Simulation summary

cesium potassium yttrium arsenide Cs2KYAs2 in No. 72 / r2SCAN+rVV10 / energy above hull 0.0 meV/atom / cohesive energy 3.09 eV/atom / density 3.94 g/cm³
ordered Sr0.5Ca0.5S in No. 166 / MN15-L / calculated smallest direct gap 3.523 eV
Nb3VSe8 in R-3m / r2SCAN+rVV10 / mean Bader charge (Nb) 1.64 e / mean Bader charge (V) 1.33 e / mean Bader charge (Se) -0.78 e
C4H14Cl2NO8Sm in No. 4 / r2SCAN+rVV10 (remark: 4f levels left out) / gap slope with pressure 15.9 meV/GPa / calculated gap slope with log volume -0.34 eV / calculated least direct gap slope with log volume -0.47 eV / hydrostatic bulk modulus 21.3 GPa
intermetallic Y2NiGa8 in No. 123 / r2SCAN meta-GGA / absorption of a small sphere in water (400 to 700 nm) 11 μm²/μm³ / absorption of a small sphere in water (700 to 1350 nm) 4.0 μm²/μm³
barium silver plutonium telluride BaAgPuTe3 in No. 63 / r2SCAN+rVV10 / band centre from the valence band top (filled shells, Pu 5f) -1.13 eV / electrons per atom (filled shells, Te 5s) 1.7 / band centre from the valence band top (filled shells, Te 5s) -11.05 eV / electrons per atom (filled shells, Te 5p) 4.8 / band centre from the valence band top (filled shells, Te 5p) -2.56 eV
niobium technetium germanide NbTc2Ge in No. 225, (1 1 0) surface plane / r2SCAN meta-GGA / work function 4.34 eV
glassy Si0.77B0.23Ox / r2SCAN+rVV10 (remark: a learned potential made the glass) / density 2.151 g/cm³ / Young's modulus 50.506 GPa / mean coordination of the cations 3.756 / mean bond length 1.575 Å / formation energy -2.872 eV/atom
intermetallic Ta4WMn5 in No. 123 / r2SCAN meta-GGA / field gradient Vzz (W) -1.27 ×10²¹ V/m² / field gradient's asymmetry (W) 0.00
intermetallic NdAuPb in No. 194 / r2SCAN meta-GGA / electrons per atom (filled shells, Pb 6p) 3.1 / band centre from the Fermi level (filled shells, Pb 6p) -2.51 eV
Na2TeBr4I2 in C2/m / optB86b-vdW / mean electron effective mass 0.76 electron masses
Ho3Tm2S6 in C2/m / r2SCAN meta-GGA / formation energy -2.35 eV per atom
cobalt boride CoB in No. 62, -0.75% biaxial strain in the (100) plane / r2SCAN meta-GGA / reflectance at 589 nm 60.80 % / refractive index at 589 nm 3.286 / extinction coefficient at 589 nm 3.893 / refractive index at 193 nm 2.096 / extinction coefficient at 193 nm 1.778
Sr6BiFe(BO3)6 in No. 148, at 300 K / r2SCAN+U / frequency below which heat is carried in 100 nm grains (50%) 51 cm-1 / frequency below which heat is carried in 100 nm grains (90%) 205 cm-1
YCrNpO6 in P-31c / r2SCAN meta-GGA / electron density of states mass 7.8 m_e / effective density of conduction states at 300 K 5.4e+20 per cm³ / distance to the next conduction band of its spin 0.00 eV / distance to the conduction bottom of the other spin 0.23 eV / hole mass 3.0 m_e / hole density of states mass 2.9 m_e
rubidium neptunium sulfide Rb2NpS4 in No. 139 / r2SCAN+rVV10 / nearest neighbours (Np–S) 2.44 Å / nearest neighbours (Rb–S) 3.34 Å
intermetallic SrPd4Ag in No. 216 / DFT (PBEsol) / calculated band gap 0.00 eV
intermetallic Sr2CaPd2Pt7 in No. 166 / r2SCAN meta-GGA (remark: metallic, and in good metals electrons carry most of the heat) / bulk over shear modulus 2.46 / longitudinal sound speed 4.15 km/s / transverse sound speed 2.13 km/s / mean sound speed 2.39 km/s / Debye temperature 267 K / minimum lattice thermal conductivity 0.66 W/(m K)
cesium beryllium actinium fluoride CsBe2AcF8 in No. 148 / r2SCAN with spin–orbit coupling / valence spin splitting 0.00 meV / valence spin splitting coefficient α 0.00 eV Å / conduction spin splitting 0.00 meV / conduction spin splitting coefficient α 0.00 eV Å
HgAlInS2Te2 in No. 5 / r2SCAN meta-GGA / density 5.273 g/cm³ / mean distance to the nearest neighbour 2.457 Å / lattice constant a 8.416 Å / lattice constant b 11.05 Å / lattice constant c 6.093 Å / β of the conventional cell 132.7 °
AgSbTeSe in P4/mmm / r2SCAN+rVV10 / calculated band gap 0.00 eV
lanthanum iridium oxide LaIrO3 in No. 62, (0 1 0) surface plane, top layer a half layer of Ir, then O / r2SCAN meta-GGA / surface energy 1.65 J/m²
lanthanum scandium aluminum oxide La2ScAlO6 in No. 14, Eu_La defect / r2SCAN with HSE06 band edges / zero phonon line (hole capture at charge -1) 3.00 eV / relaxation energy (hole capture at charge -1) 0.72 eV / mean phonon energy (hole capture at charge -1) 55 meV / lower bound on the Huang Rhys factor (hole capture at charge -1) 13.2 / classical barrier to nonradiative capture (hole capture at charge -1) 1.79 eV / emission peak if radiative (hole capture at charge -1) 2.28 eV
potassium thallium tin chloride KTlSn2Cl6 in No. 15 / r2SCAN+rVV10 / field gradient Vzz (K) 1.29 ×10²¹ V/m² / field gradient's asymmetry (K) 0.21 / quadrupole coupling size (K) 1.88 MHz / highest NQR line (K) 0.948 MHz / field gradient Vzz (Tl) -4.70 ×10²¹ V/m² / field gradient's asymmetry (Tl) 0.95
bismuth mercury nitride BiHgN in No. 2, (0 1 0) surface plane, top layer a half layer of N, then Bi2Hg / r2SCAN+rVV10 / mean surface energy 0.080 J/m² / cleavage energy 10.0 meV/Å² / mean tensile surface stress averaged over directions 0.0 N/m
Ba4Te3O in No. 221 / PET-OMAD-S (machine-learned potential) / shear modulus (Hill average) 19.46 GPa / Young's modulus (Hill average) 49.05 GPa / highest zone-centre vibration of the computed cell 129.9 cm⁻¹ / Poisson's ratio (Hill average) 0.260 / longitudinal speed of sound in a polycrystal 3.412 km/s / transverse speed of sound in a polycrystal 1.943 km/s
α-Mg2V2O7, v_O defect, site 4e at 0.25 0.14 0.68 / r2SCAN with HSE06 band edges (remark: further charges may be stable) / zero phonon line (hole capture at charge +1) 2.49 eV / relaxation energy (hole capture at charge +1) 0.78 eV / mean phonon energy (hole capture at charge +1) 82 meV / lower bound on the Huang Rhys factor (hole capture at charge +1) 9.5 / classical barrier to nonradiative capture (hole capture at charge +1) 0.93 eV / emission peak if radiative (hole capture at charge +1) 1.70 eV
silver copper fluoride Ag2CuF4 in No. 139 / r2SCAN+U / nearest neighbours (Cu–F) 1.89 Å / nearest neighbours (Ag–F) 2.27 Å
scandium manganese germanide ScMnGe in No. 129 / r2SCAN meta-GGA / density of states within about 0.2 eV of the Fermi level 0.491 states/eV per atom / spin polarisation near the Fermi level -52.45 % / shear modulus (Hill average) 68.28 GPa / Young's modulus (Hill average) 164.3 GPa / largest spin moment on one atom 3.889 μB / energy relative to the P-62m structure 9.49 meV/atom
diamond cubic Si, Ni_i–Sn_Si / HSE06 hybrid DFT (remark: shallow levels aren't counted) / highest stable charge 1 e
vanadium gold carbide V2AuC in No. 166 / r2SCAN meta-GGA / resistivity times mean free path along worst axis 19.7 ×10⁻¹⁶ Ω m²
intermetallic PtHg2 in No. 123 / r2SCAN meta-GGA / mean interband ε2 from 800 to 2500 nm 11